* C12H12N4O2S (P-1): r²SCAN+rVV10 unit cell volume (Z = 2) 576.6 Å³, volume per atom 9.300 Å³
* fischesserite (AuAg3Se2): HSE06 unit cell volume (48 atoms) 1029 Å³, volume per atom 21.44 Å³